Task: estimate the r2SCAN result for K2Mg(SO4)2·6H2O in P21/c.
Answer: √⟨u_a²⟩ of K at 298 K 0.158 Å, rms displacement of K along the b axis at 298 K 0.170 Å, root-mean-square displacement of potassium along the c axis at 298 K 0.165 Å, √⟨u_a²⟩ of Mg at 298 K 0.124 Å, rms displacement of Mg along the b axis at 298 K 0.124 Å and root-mean-square displacement of magnesium along the c axis at 298 K 0.119 Å

Task: estimate the r2SCAN result for La₃Cu₄Ga₄ in Immm, No. 71.
Answer: total magnetic moment per atom 0.00 Bohr magnetons per atom

Q: What does r2SCAN give for La₂RhAl₄Ge₂ in I4/mmm, No. 139 (nonmagnetic calculation)?
A: The bulk modulus B_0 is 87 GPa.

Q: What does r²SCAN+U give for RaCuP₂O₇ in P-1, No. 2?
A: The energy above the convex hull is 0.0 meV per atom, the ρ is 5.17 g/cm³ and the ΔE_f with SOC is -2.518 eV/atom.

Q: What does r²SCAN+rVV10 give for AlTi₄N₃(0001) deposited on polar orthorhombic ZrO₂(210)?
A: The minimum interfacial distance is 2.10 Å and the interfacial dipole shift is 1.82 eV.

Task: estimate the r2SCAN result for a (10-11)-oriented surface of Sc₂O₃ in R-3c, No. 167 (terminated by O over Sc, from the bulk band edges).
Answer: surface ionization potential 6.66 eV

Task: estimate the r2SCAN result for K₂CN₂ in C2/m, No. 12.
Answer: principal component of the electric field gradient at the potassium site 1.38 ×10²¹ V/m², electric field gradient asymmetry η at the potassium nucleus 0.45, modulus of the potassium nuclear quadrupole coupling e²Qq/h 2.01 MHz, highest zero-field quadrupole resonance frequency of the K nuclei 1.04 MHz, principal component of the electric field gradient at the carbon site -3.87 ×10²¹ V/m² and electric field gradient asymmetry η at the carbon nucleus 0.02

Task: estimate the r2SCAN result for Sc4MgRu in P4/mmm.
Answer: electronic DOS at the Fermi energy 0.64 per eV per atom

Q: What does r2SCAN give for V₂CrNiIr₂Al₂ in P-4m2, No. 115?
A: The V-site μ_spin magnitude (incl. SOC) is 0.96 Bohr magnetons, the Cr-site μ_spin magnitude (incl. SOC) is 1.56 Bohr magnetons, the Ni-site μ_spin magnitude (incl. SOC) is 0.59 Bohr magnetons and the total spin moment M_spin with spin–orbit coupling (SOC) is 0.99 μB per formula unit.

Q: What does r2SCAN give for YPtAl₄Ge₂ in R-3m, No. 166?
A: The Drude plasma energy ħΩ_p is 3.70 eV, the r.m.s. Fermi speed is 7.38 ×10⁵ m/s, the ρλ is 28.9 ×10⁻¹⁶ Ω m², the minimum plasma energy ħω_p is 2.59 eV, the maximum Drude plasma frequency is 4.15 eV and the resistivity scaling figure of merit ρλ for the best axis is 22.3 ×10⁻¹⁶ Ω m².

Q: What does HSE06 give for the Mg_La defect in LaBiCu₂O₂Se₂ in P4mm, No. 99?
A: The acceptor ionization energy (0/-) is 0.01 eV and the acceptor level (0/-) below E_c is 1.00 eV.

Task: estimate the r2SCAN result for Ca₅V₃O₁₃ in P6₃/m, No. 176 (remark: without LO-TO splitting).
Answer: ω_max(Γ) 950 1/cm

Q: What does LDA give for AlB₄NP₄ in R3m, No. 160 (at p = 5 GPa)?
A: The density of states N(E) averaged over approximately E_F ± 0.2 eV is 0.206 states/eV per atom.

Task: estimate the r²SCAN+rVV10 result for a (100)-oriented surface of Cs₂MgGeTe₂Se₂ in C2, No. 5 (remark: a learned potential puts a cut that couldn't be used 0.07 J/m² lower).
Answer: depth of the conduction band minimum below the vacuum level in semilocal DFT 3.01 eV and surface IE (semilocal DFT) 4.96 eV

Q: What does r2SCAN give for ScPtAuCu in Pmmm, No. 47 (+1.5% (001) biaxial strain)?
A: The cell volume per atom is 16.1 Å³/atom.

Task: estimate the r2SCAN result for YIr₂O₆ in P-31m, No. 162.
Answer: cell volume per atom 12.5 Å³/atom

Task: estimate the r²SCAN+rVV10 with HSE06 band edges result for the V_In defect in SrIn₂Se₄ in Fddd, No. 70 (Wyck. 32h, x/a = 0.09, y/b = 0.0, z/c = 0.95) (remark: further charges may be stable).
Answer: number of singly occupied orbitals in the +1 charge state 0.00, number of singly occupied orbitals in the -1 charge state 0.00, number of singly occupied orbitals in the -2 charge state 1 and number of singly occupied orbitals in the -3 charge state 0.00

Q: What does r2SCAN give for La₂RuRh₃As₄ in P-4m2, No. 115?
A: The modulus of rigidity is 63.6 GPa, the Young's modulus of elasticity is 167 GPa, the Poisson's ratio is 0.31, the ρ is 8.85 g/cm³, the bulk modulus −V(∂P/∂V) is 147 GPa and the universal anisotropy factor A_U is 0.06.

Task: estimate the r2SCAN result for Ta₅AuS in F-43m, No. 216.
Answer: CIELAB lightness L* 76, a* 2, CIELAB b* 1 and metric chroma C*_ab 2

Q: What does r2SCAN give for Cu₂S in P4₃2₁2, No. 96 (T/K = 300)?
A: The Λ_median of heat-carrying phonons is 12 nm, the median phonon group velocity (heat-carrying modes) is 2.0 km/s and the median τ_ph (heat carriers) is 6.7 ps.

Q: What does r2SCAN give for ScTaIr₂Sb₂ in Pmn2₁, No. 31?
A: The modulus of rigidity is 74.7 GPa, the Young's modulus of elasticity is 194 GPa, the Poisson's ratio is 0.30, the ρ is 11.6 g/cm³, the bulk modulus −V(∂P/∂V) is 162 GPa and the universal anisotropy factor A_U is 0.04.

Q: What does r2SCAN give for Ru2VGa in P4/mmm?
A: The ε_2 at 0.5 eV excluding the intraband (Drude) term is 10, the ε_2 at 0.75 eV excluding the intraband (Drude) term is 6.5, the ε_2 at 1 eV excluding the intraband (Drude) term is 20, the ε_2 at 1.25 eV excluding the intraband (Drude) term is 26, the ε_2 at 1.5 eV excluding the intraband (Drude) term is 25 and the ε_2 at 2 eV excluding the intraband (Drude) term is 39.

Q: What does r²SCAN+rVV10 give for KSrBeCl5 in C2/c?
A: The energy above the convex hull is 77 meV per atom, the cohesive energy (E_coh) is 3.94 eV/atom and the ρ is 2.28 g/cm³.

Q: What does r2SCAN give for Y₂Ru₃Ga in R-3m, No. 166?
A: The average Bader charge of Y is 1.57 e, the average Bader charge of Ru is -0.96 e and the average Bader charge of Ga is -0.24 e.